| compound | space group | case | theory | remark | result | experimental value |
|---|---|---|---|---|---|---|
| Sr3Mn2O6 | R-3c | - | HSE | - | optical permittivity ε_opt 4.20; refractive index 2.05; Δn 0.152; below-bandgap Fresnel reflectance 0.118; electronic part of the polarisability (α_el) 18.0 Å³ per formula unit | - |
| MgScInBr6 | P312 | - | r2SCAN+rVV10 | - | G-modulus 7.9 GPa; tensile modulus 21.0 GPa; Poisson's ratio (μ) 0.32; mass per unit volume 3.86 g/cc; bulk modulus under hydrostatic loading 17.3 GPa; elastic anisotropy (universal index) 2.6 | - |
| Ni₂ZnAl₂(0001) | P3̄m1 | d_slab = 9.7 Å | HSE | doubtful | workfunction 4.4 eV | - |
| BaCuInSe₃ | Cmcm | - | r2SCAN+rVV10 | - | G-modulus 23.1 GPa; tensile modulus 60.4 GPa; Poisson's ratio (μ) 0.31; mass per unit volume 6.23 g/cc; bulk modulus under hydrostatic loading 51.6 GPa; elastic anisotropy (universal index) 0.42 | - |
| CoIrGa₂ | Fm3̄m | - | r²SCAN | - | total magnetic moment per atom 0.0 μ_B/atom | - |
| Ba₂CaF₆ | Immm | V(F) center, Wyckoff site 4h, x = 0, y = 0.28, z = 0.5 | r2SCAN with HSE06 band edges | further charges may be stable | FWHM at room temperature of the luminescence from hole capture by a centre of charge 0 0.72 eV | - |
| ZnFe2Cl8 | C2/m | - | r2SCAN+U+rVV10 | - | ΔE_hull 72 meV/atom; mass per unit volume 2.75 g/cc | - |
| TeSO₅ | P1̄ | - | r²SCAN | - | r2SCAN band gap without spin-orbit coupling 3.99 eV | - |
| RbKHgF₆ | P3m1 | - | HSE | - | theoretical band gap 2.4 eV | - |
| Ca₃SnO (100)/NaMgAs (001) junction | - | - | r2SCAN+rVV10 with HSE06 band edges | - | valence-band edge of the film above that of the substrate 1.41 eV; conduction-band edge of the film above that of the substrate -0.105 eV | - |
| Ca₆N₂Te₃ | R3̄c | - | r2SCAN+rVV10 | - | mean Bader atomic volume of calcium 14.1 Å³; mean Bader atomic volume of nitrogen 20.4 Å³; mean Bader atomic volume of tellurium 48.3 Å³ | - |
| ZnZr2N2Se2 | R3m | - | r²SCAN | - | E_f -1.5 eV per atom | - |
| chalcopyrite copper aluminium disulphide | - | - | r²SCAN | - | theoretical band gap 2.3 eV | band gap 3.5 eV (chalcopyrite, direct) |
| BaAu4Sn | Cmcm | - | r²SCAN | - | V_zz at the Ba nucleus -2.25 ×10²¹ V/m²; asymmetry parameter η of the Ba EFG tensor 0.39; unsigned quadrupole coupling constant (QCC) of Ba 12.9 MHz; max. NQR freq. (Ba) 6.59 MHz | - |
| Pd7Zn | Fm-3m | - | the RPA on formation and cohesion (on r2SCAN's orbitals) | - | cohesive energy in the random-phase approximation 3.50 eV per atom; RPA formation energy -0.231 eV per atom | - |
| FeCo₂F₆ | P3̄1m | - | GGA-PBEsol | - | density of states within about 0.4 eV of the Fermi energy 0.945 states/eV per atom; spin polarisation near the Fermi level -12.23 %; largest local spin magnetic moment μ_spin 3.658 Bohr magnetons | - |
| Cs2AgPuBr6 | Fm-3m | - | r2SCAN+rVV10 | - | E_f -1.7 eV per atom | - |
| SrMn₂CrF₈ | Cmmm | - | r2SCAN+U | - | band gap pressure coefficient -58.0 meV/GPa; theoretical band-gap deformation potential dE_g/d ln V 4.16 eV; theoretical dE_g^dir/d ln V 3.70 eV; relative change in magnetic moment per unit volumetric strain, (dM/M)/(dV/V) 0.07; bulk modulus under hydrostatic loading 71.7 GPa | - |
| MoCr₂Rh₅ | I4/mmm | - | r²SCAN | - | largest local spin moment inside an integration sphere 2.71 Bohr magnetons; mean spin-splitting energy over the uppermost 1 eV of the occupied bands 0.100 eV; average spin splitting within 1 eV above the conduction band minimum 0.12 eV; max. current spin polarization P_max 7 %; min E(other magnetic orders) − min E(altermagnetic orders) 11 meV per magnetic atom | - |
| NiZn7 | Fm-3m | - | r²SCAN | - | shortest Ni–Zn bond length 2.65 Å; minimum Zn–Zn interatomic distance 2.65 Å | - |
| diopside (calcium magnesium disilicate) | - | V(Si) center, at the chemical potential limit most favorable to the defect | r2SCAN with HSE06 band edges | - | formation energy at the VBM for charge state +2 2.57 eV; formation energy at the VBM for charge state +1 3.33 eV; formation energy at the VBM for charge state 0 5.21 eV; formation energy at the VBM for charge state -1 7.65 eV; formation energy at the VBM for charge state -2 11.58 eV; formation energy at the VBM for charge state -3 15.56 eV | - |
| ZrTaMo₂S₈ | Pmm2 | (010)-plane biaxial strain: -1% | r2SCAN+rVV10 | - | volume per atom 19 Å³ per atom | - |
| DyCu₄Al₈ | I4/mmm | - | r²SCAN | - | Im ε_inter at ħω = 3 eV 22; Im ε_inter at ħω = 5 eV 6.5 | - |
| SrZn2O3 | Immm | - | r²SCAN | - | average high-frequency dielectric constant 4.145; directionally averaged long-wavelength refractive index 2.036 | - |
| Cr₄V₂O₉ | P3̄c1 | 600 K | r2SCAN+U | - | lattice thermal conductivity along the a axis within a single 100 nm grain 6.8 W m⁻¹ K⁻¹; single-grain lattice thermal conductivity κ_l (b axis, 100 nm grain) 6.8 W m⁻¹ K⁻¹; lattice contribution to the thermal conductivity along c within one grain of size 100 nm 6.5 W m⁻¹ K⁻¹ | - |
| SrNiO3 | C2/m | temperature: 600, bands: hse06, carriers: electrons, doping: 19 | AMSET without the carriers' screening of phonons (r2SCAN's bands fitted to HSE06's, with spin-orbit coupling) | - | Seebeck coefficient calculated with AMSET at 600 K and an electron concentration of 10¹⁹ cm⁻³ -522 μV K⁻¹; (S²σ)_max (n-type, T = 600 K, AMSET) 3.9 μW/(cm K²); maximum n-type power factor along the best axis at 600 K (AMSET) 5.9 μW/(cm K²); n-type power factor anisotropy at 600 K (AMSET, best-axis peak over worst-axis value at the same doping) 7.1; peak dimensionless figure of merit for electron carriers at 600 K with an assumed phonon thermal conductivity κ_ph 0.22 | - |
| LiMnPaSe₄ | Imma | - | r2SCAN+rVV10 | - | Néel temperature T_N 28 K; mean-field ordering temperature 42 K; Curie–Weiss temperature -53 K; magnon bandwidth 4.6 meV; highest magnon speed 3.5 km s⁻¹; min. magnon speed 2.4 km s⁻¹ | - |
| Zn₂P₂S₆ (zinc hexathiohypodiphosphate) | P1̄ | - | r2SCAN+rVV10 | - | mean Bader atomic volume of zinc 12.8 Å³; mean Bader atomic volume of phosphorus 10.9 Å³; mean Bader atomic volume of sulfur 27.1 Å³ | - |
| Mg2NiPt | I4/mmm | - | r²SCAN | - | CIELAB lightness 82; a* value 2; yellowness (b*) 2; C*_ab 3 | - |
| SrGa₄O₇ | C2/c | O 1s core electrons, reference: IrO2, in space group 136 | r²SCAN | - | BE relative to the VBM 528.78 eV; XPS binding energy shift -1.22 eV; initial-state component of the XPS chemical shift -3.30 eV; final-state part of the XPS binding energy shift 2.08 eV | - |
| TaAsPCl₁₃ | Cmc2₁ | - | r2SCAN+rVV10 | - | n-type DOS effective mass 14 m₀; CB effective density of states at room temperature 1.3e+21 per cm³; ΔE to next CB 0.00 eV; hole effective mass 6.4 m₀; m_h* (DOS) 6.9 m₀; effective DOS N_v (T = 300 K) 4.5e+20 per cm³ | - |
| amorphous Si67La28Al5 oxynitride with 19% N | - | - | r2SCAN+rVV10 | a learned potential made the glass; this method failed its lab check; its conductivities tend to be low | Allen–Feldman thermal conductivity κ_AF at room temperature 0.693 W m⁻¹ K⁻¹; coefficient of thermal diffusivity at room temperature 0.362 mm²/s | - |